First-principles data

Rb2SnSb [Pbcm]
functional: r2SCAN+rVV10
field gradient Vzz (Sn): 11.2 ×10²¹ V/m²
field gradient's asymmetry (Sn): 0.69
field gradient Vzz (Sb): -29.8 ×10²¹ V/m²
field gradient's asymmetry (Sb): 0.26
quadrupole coupling size (Sb): 391 MHz
highest NQR line (Sb): 116 MHz

orthorhombic CsCuS4 [P2_12_12_1], hole-type charge carriers
functional: HSE06 + spin-orbit coupling
remark: The holes are so heavy that they may hop rather than move in bands, which the calculation assumes
highest power factor over relaxation time (300 K): 8.8 ×10¹⁰ W/(m K² s)
highest power factor over relaxation time (600 K): 15 ×10¹⁰ W/(m K² s)
highest power factor over relaxation time (900 K): 16 ×10¹⁰ W/(m K² s)

rhombohedral H4GeNCl3 [R3], at p = 2 GPa
functional: DFT (LDA)
remark: without LO-TO splitting
highest zone-center phonon frequency: 3240 cm⁻¹

Ca3GeN [Pm-3m]
functional: DFT-r2SCAN
density: 3.12 g/cm³
energy above competing phases: -2 meV/atom
cohesive energy: 3.85 eV/atom
states at Fermi level: 0.59 per eV per atom